First-principles data

[GGA-PBEsol] As1 Sb1 Sn1 Zn1(0 1 0) surface (space group Cc), d_slab = 4.3 Å: surface ionization energy = 4.87 eV